With HSE06, we obtain for NiFeS4 in P21/c a formation energy of -0.51 eV/atom.

Calculations on tetragonal Pd2ZrSi2 in I4/mmm, tetragonal with PBEsol yield a formation energy of -0.87 eV/atom.

With PBEsol, we obtain for monoclinic ordered CdTe0.25Se0.75 in Cm, monoclinic a formation energy of -0.50 eV/atom.

With r²SCAN, we obtain for orthorhombic Sn2Ta in Fddd, orthorhombic a formation energy of 0.01 eV/atom.

With r²SCAN, we obtain for hexagonal AuLa2N in P63/mmc, hexagonal a formation energy of -1.06 eV/atom.

With r²SCAN+rVV10, we obtain for monoclinic NaAsTe2 in Pc, monoclinic a formation energy of -0.41 eV/atom.

With r²SCAN, we obtain for tetragonal PdSr2H2O2 in I4/mmm, tetragonal a formation energy of -1.66 eV/atom.

With LDA, we obtain for RuSiO4 in I41md a formation energy of -2.20 eV/atom.